Computed values

* polar orthorhombic HfO2 (Pca21), defect pair of a Ti substitutional on Hf and interstitial O: DFT-HSE06 (remark: Ti_Hf–O_i(-6) may not be converged; shallow levels aren't counted) lowest stable charge -6 e
* baddeleyite (ZrO2), defect pair of a La substitutional on Zr and a F interstitial defect: DFT-HSE06 (remark: shallow levels aren't counted) lowest stable charge -2 e
* hexagonal La2O3 (P-3m1), defect pair of a Si substitutional on La and a Si substitutional on La: DFT-HSE06 (remark: the host may rearrange around Si_La–Si_La(-2); shallow levels aren't counted) lowest stable charge -2 e